Sr4Sb2O9 (space group P2_1/c), start: r²SCAN by G₀W₀@r2SCAN => G0W0-corrected r2SCAN minimum direct band gap 4.02 eV, smallest vertical gap minus band gap by single-shot GW on r2SCAN orbitals 0.00 eV